First-principles data

Sc3PtCu2 in P-3m1; DFT (r2SCAN); shear modulus: 44.1 GPa; Young's modulus: 117 GPa; Poisson ratio: 0.33; density: 7.36 g/cm³; hydrostatic bulk modulus: 113 GPa; universal anisotropy index: 0.20
C15 LaRh2 in Fd-3m; PBEsol+DMFT; largest lasting moment of a d shell in the paramagnet: 0.051 μB; largest instantaneous moment of a d shell: 1.250 μB; mass enhancement of the quasiparticles: 1.144